At the r2SCAN meta-GGA level, Ba₂Ga₅Ir₂ (space group P4/mmm, #123) shows an energy above the convex hull of 56 meV atom⁻¹, a cohesion energy of 4.17 eV atom⁻¹, a total DOS at the Fermi energy of 0.55 per eV per atom, a band-structure Sommerfeld coefficient γ_band of 11.70 mJ/(mol K²), a crystallographic density Dx of 7.15 g cm⁻³ and a formation energy per atom including spin-orbit coupling of -0.553 eV atom⁻¹.

At the r2SCAN+rVV10 level, ScTe₂Y₂ (space group P4/mbm, #127) shows an energy above the convex hull of 111 meV atom⁻¹, a cohesion energy of 4.74 eV atom⁻¹, a total DOS at the Fermi energy of 0.60 per eV per atom, a band-structure Sommerfeld coefficient γ_band of 7.10 mJ/(mol K²), a crystallographic density Dx of 6.02 g cm⁻³ and a formation energy per atom including spin-orbit coupling of -1.147 eV atom⁻¹.

According to r2SCAN meta-GGA, Ra2Cu3O4Br2 (space group I4/mmm) has an energy above the convex hull of 5 meV atom⁻¹, a cohesion energy of 4.21 eV atom⁻¹, a total DOS at the Fermi energy of 0.15 per eV per atom, a band-structure Sommerfeld coefficient γ_band of 3.8 mJ/(mol K²), a crystallographic density Dx of 5.91 g cm⁻³ and a formation energy per atom including spin-orbit coupling of -1.607 eV atom⁻¹.

According to r2SCAN meta-GGA, CuGa₃Ni₄ (space group P4/mmm, #123) has an energy above the convex hull of 28 meV atom⁻¹, a cohesion energy of 4.18 eV atom⁻¹, a total DOS at the Fermi energy of 0.57 per eV per atom, a band-structure Sommerfeld coefficient γ_band of 10.80 mJ/(mol K²) and a crystallographic density Dx of 9.05 g cm⁻³.

According to r2SCAN meta-GGA, Ni₃Rh₄V₂ (space group C2/m, #12) has an energy above the convex hull of 59 meV atom⁻¹, a cohesion energy of 5.27 eV atom⁻¹, a total DOS at the Fermi energy of 1.00 per eV per atom, a band-structure Sommerfeld coefficient γ_band of 21.24 mJ/(mol K²) and a crystallographic density Dx of 10.16 g cm⁻³.

At the r2SCAN meta-GGA level, Cu2CrTi3S8 (space group R-3m) shows an energy above the convex hull of 2 meV atom⁻¹, a cohesion energy of 4.75 eV atom⁻¹, a total DOS at the Fermi energy of 0.33 per eV per atom, a band-structure Sommerfeld coefficient γ_band of 11.1 mJ/(mol K²) and a crystallographic density Dx of 3.90 g cm⁻³.

According to r2SCAN meta-GGA, EuO₄U (space group R-3m, #166) has an energy above the convex hull of 0.0 meV atom⁻¹, a cohesion energy of 6.73 eV atom⁻¹, a total DOS at the Fermi energy of 0.78 per eV per atom, a band-structure Sommerfeld coefficient γ_band of 10.98 mJ/(mol K²), a crystallographic density Dx of 9.48 g cm⁻³ and a formation energy per atom including spin-orbit coupling of -3.597 eV atom⁻¹.

At the r2SCAN meta-GGA level, AuLaY (space group Amm2, #38) shows an energy above the convex hull of 46 meV atom⁻¹, a cohesion energy of 4.45 eV atom⁻¹, a total DOS at the Fermi energy of 0.78 per eV per atom, a band-structure Sommerfeld coefficient γ_band of 5.52 mJ/(mol K²), a crystallographic density Dx of 8.11 g cm⁻³ and a formation energy per atom including spin-orbit coupling of -0.656 eV atom⁻¹.